BaIn4Bi2 (space group P42/mnm) was studied in r2SCAN+rVV10, where its enthalpy of formation equals -0.31 eV/atom. Within DFT-LDA, orthorhombic bixbyite Mn₂O₃ is found to have an enthalpy of formation of -1.77 eV/atom. Experiment gives it a formation enthalpy of -958 kJ/mol (orthorhombic).